Computed values

[r2SCAN] Na3Zn2RuO6 (C2/m): energy above hull = 18 meV/atom, cohesive energy = 4.05 eV/atom, density = 5.09 g/cm³
[r2SCAN] Tl2Ag2NpS4 (C2/m): energy above hull = 3 meV/atom, cohesive energy = 3.77 eV/atom, density = 7.46 g/cm³, formation energy with spin-orbit coupling = -0.815 eV/atom
[r2SCAN+rVV10] ordered BaHf0.5Zr0.5S3 (Fm-3m): energy above hull = 32 meV/atom, cohesive energy = 5.69 eV/atom, density = 4.91 g/cm³, formation energy with spin-orbit coupling = -2.130 eV/atom
[r2SCAN] Ca4Th3PuN8 (R-3m): energy above hull = 24 meV/atom, cohesive energy = 5.80 eV/atom, density = 7.66 g/cm³, formation energy with spin-orbit coupling = -1.580 eV/atom
[r2SCAN] LuIn(BO3)2 (R-3): energy above hull = 6 meV/atom, cohesive energy = 6.42 eV/atom, density = 6.22 g/cm³
[r2SCAN+rVV10] C13H8AuN3S2 (C2): energy above hull = 286 meV/atom, cohesive energy = 5.18 eV/atom, density = 2.42 g/cm³, formation energy with spin-orbit coupling = 0.120 eV/atom
[r2SCAN+rVV10] CsLi2OsCl8 (P-1): energy above hull = 81 meV/atom, cohesive energy = 3.35 eV/atom, density = 3.39 g/cm³, formation energy with spin-orbit coupling = -1.427 eV/atom
[r2SCAN+rVV10] TlZnSnBr5 (C2/c): energy above hull = 56 meV/atom, cohesive energy = 2.75 eV/atom, density = 4.84 g/cm³, formation energy with spin-orbit coupling = -0.860 eV/atom
[r2SCAN] sodium metaaluminate (Pna2_1): energy above hull = 0.0 meV/atom, cohesive energy = 5.40 eV/atom, density = 2.77 g/cm³; vs observed: density = 2.69 g/cm³
[r2SCAN] ZnSeF (C2): energy above hull = 117 meV/atom, cohesive energy = 3.09 eV/atom, density = 4.30 g/cm³
[r2SCAN] GdTbAg2Se4 (Cmm2) (remark: 4f levels left out): energy above hull = 0.0 meV/atom, density = 7.06 g/cm³, net moment without the 4f moments of Tb = 0.00 μB per formula unit
[r2SCAN+U+rVV10] NaCuCo2Cl6 (C2/c): energy above hull = 71 meV/atom, density = 2.97 g/cm³
[r2SCAN] ordered Rb0.6Li0.4F (I4/mmm): energy above hull = 11 meV/atom, cohesive energy = 3.96 eV/atom, density = 3.77 g/cm³
[r2SCAN+U+rVV10] Rb3Mn2Br2Cl5 (I4/mmm): energy above hull = 0.0 meV/atom, density = 3.43 g/cm³
[r2SCAN+rVV10] C13H15N3S (Cc): energy above hull = 220 meV/atom, cohesive energy = 4.77 eV/atom, density = 1.39 g/cm³
[r2SCAN] Ba3Ga4Al4 (Immm): energy above hull = 38 meV/atom, cohesive energy = 3.30 eV/atom, density = 4.58 g/cm³
[r2SCAN+U+rVV10] K2Fe2Br7 (P-1): energy above hull = 38 meV/atom, density = 3.42 g/cm³
[r2SCAN] Ag2ZnIn2S5 (Cm): energy above hull = 21 meV/atom, cohesive energy = 3.31 eV/atom, density = 4.75 g/cm³
[r2SCAN] WSb2O6 (P2_1): energy above hull = 0.0 meV/atom, cohesive energy = 5.18 eV/atom, density = 6.77 g/cm³, formation energy with spin-orbit coupling = -1.815 eV/atom; vs observed: WSb2O6 (tungstibite, P21212): density = 6.9 g/cm³ (single crystal)
[r2SCAN] Ag2CuAlO4 (P2/m): energy above hull = 0.0 meV/atom, cohesive energy = 4.42 eV/atom, density = 6.78 g/cm³
[r2SCAN] PbNpBO6 (C2): energy above hull = 126 meV/atom, cohesive energy = 5.65 eV/atom, density = 7.55 g/cm³, formation energy with spin-orbit coupling = -2.261 eV/atom
[r2SCAN+rVV10] KBa2AcS4 (P2/m): energy above hull = 42 meV/atom, cohesive energy = 4.97 eV/atom, density = 4.45 g/cm³, formation energy with spin-orbit coupling = -2.277 eV/atom
[r2SCAN] BiIn2SbO8 (Cmmm): energy above hull = 31 meV/atom, cohesive energy = 4.20 eV/atom, density = 7.43 g/cm³, formation energy with spin-orbit coupling = -1.456 eV/atom
[r2SCAN] silver lanthanum double molybdate (P-3m1): energy above hull = 100 meV/atom, cohesive energy = 5.65 eV/atom, density = 4.37 g/cm³
[r2SCAN] Ba2OF2 (Ibam): energy above hull = 96 meV/atom, cohesive energy = 5.25 eV/atom, density = 4.93 g/cm³
[r2SCAN+rVV10] C12H16ClN (P2_1): energy above hull = 197 meV/atom, cohesive energy = 4.61 eV/atom, density = 1.18 g/cm³
[r2SCAN+rVV10] Cs3NdDy2Te6 (C2/m) (remark: 4f levels left out): energy above hull = 3 meV/atom, density = 5.73 g/cm³, formation energy with spin-orbit coupling = -1.654 eV/atom
[r2SCAN] SrLaON (R3m): energy above hull = 29 meV/atom, cohesive energy = 5.56 eV/atom, density = 5.87 g/cm³
[r2SCAN] CaSnS2 (Pmn21): energy above hull = 63 meV/atom, cohesive energy = 4.22 eV/atom, density = 3.81 g/cm³, formation energy with spin-orbit coupling = -1.405 eV/atom
[r2SCAN] ordered HfRhSb0.5As0.5 (Pm): energy above hull = 17 meV/atom, cohesive energy = 5.88 eV/atom, density = 10.79 g/cm³, formation energy with spin-orbit coupling = -1.045 eV/atom
[r2SCAN+rVV10] NaTlGeCl4 (P21/m): energy above hull = 102 meV/atom, cohesive energy = 3.13 eV/atom, density = 3.71 g/cm³, formation energy with spin-orbit coupling = -1.274 eV/atom
[r2SCAN+rVV10] TlGaI4 (P2_1/c): energy above hull = 0.0 meV/atom, cohesive energy = 2.52 eV/atom, density = 5.31 g/cm³, formation energy with spin-orbit coupling = -0.610 eV/atom